At the DFT-r2SCAN level, K₄P₃ (Cmcm, no. 63) shows a ΔHf of -0.53 eV per atom. At the DFT-r2SCAN level, Gd-155 Moessbauer spectrometry of GdZn₃ (Cmcm, no. 63) shows an isomer shift δ at the Gd site referred to a source embedded in SmPd₃ of 0.43 mm/s, a Gd quadrupole coupling constant of 2.11 mm/s, a Vzz at the Gd nucleus of 4.79 ×10²¹ V/m² and a ηQ(Gd) of 0.64. At the r2SCAN shifted to the HSE06 gap level, CsAuC₂ (P4/mmm, no. 123) shows a no(589 nm) of 1.74 and an index of refraction along c at a wavelength of 589 nm of 2.62. At the r2SCAN+rVV10 with HSE06 band edges level, an AuSn(101̄1) [P6₃/mmc]/RuSi(100) [P2₁3] stack (remark: this method failed a lab check: a barrier's change between two metals on one substrate) shows a Schottky barrier Φn of 0.426 eV. According to r2SCAN+U, BaCr(PO4)2 (C2/m) has an electron effective mass of 1.40 m₀. At the DFT-PBEsol level, Cd₂SnPbGe₂P₂As₂ (P1, no. 1) (-0.8% biaxial strain in the (100) plane) shows a calculated band gap of 0.00 eV. At the HSE06+BSE level, Cs2FeCdC6N6 (Fm-3m) shows a photon energy of the first optically allowed exciton resonance of 4.883 eV and a refractive index at λ = 589 nm from the Bethe–Salpeter equation of 1.774. At the DFT-r2SCAN level, La₂ScAu₃Ga₄ (P4̄m2, no. 115) shows a DOS at EF with SOC of 0.52 per eV per atom. At the r2SCAN+rVV10 level, NaTlCaBr₄ (Imma, no. 74) shows an E_hull of 61 meV/atom, a cohesive energy per atom of 3.39 eV per atom, a density ρ of 4.18 g/cm^3 and a formation energy per atom including spin-orbit coupling of -1.701 eV per atom. At the DFT-r2SCAN level, Mg₃Cu₂Ga₄ (C2/m, no. 12) shows a G-modulus of 29.2 GPa, a Young's modulus of 77.0 GPa, a transverse contraction ratio of 0.32, a density ρ of 5.26 g/cm^3, a B of 66.2 GPa and a universal anisotropy index (5G_V/GR + KV/KR − 6) of 1.8. According to DFT-r2SCAN, Mg2Rh3Ir3B4 (Pm) has a G-modulus of 107 GPa, a Young's modulus of 275 GPa, a transverse contraction ratio of 0.29, a density ρ of 10.8 g/cm^3 and a B of 211 GPa. According to DFT-HSE06, NaGaTeS (I2₁2₁2₁, no. 24) has a calculated band gap of 3.01 eV. According to DFT-r2SCAN, PtZnSn (F-43m) has an absorption cross section per particle volume (C_abs/V) for a small sphere immersed in water, 400 to 700 nm of 32 μm²/μm³ and an absorption cross section per particle volume (C_abs/V) for a small sphere immersed in water, 700 to 1350 nm of 1.6 μm²/μm³. At the DFT-r2SCAN level, Zn on Al's site next to a vacancy of Al in wurtzite AlN (P63mc) (remark: Zn_Al–v_Al(-4) may not be converged; Zn_Al–v_Al can rearrange into a lower defect) shows an E_rel (lowest found at r = 4.37 Å, q = -4, zero at the nearest pair) of -0.44 eV. At the r2SCAN+SOC level, Cu₂CrSiS₄ (I4̄2m, no. 121) shows a magnetocrystalline anisotropy constant of 0.44 MJ/m³ and an E_MAE of 0.40 meV per magnetic atom. According to DFT-HSE06, MnZrTe₃ (P2₁/m, no. 11) has an ion-clamped dielectric constant of 15.4, an index of refraction (n) of 3.92, an optical birefringence of 0.450, a reflectivity below the band gap of 0.353 and an electronic part of the polarisability (αel) of 26.4 Å³ per formula unit.